glassy Al0.88Ti0.12O1.56 / r2SCAN+rVV10 (remark: a learned potential made the glass) / density ρ 3.298 g cm⁻³ / Young's modulus E 166.942 GPa / average cation coordination 4.733 / mean bond distance 1.829 angstrom / formation energy E_f -3.239 eV per atom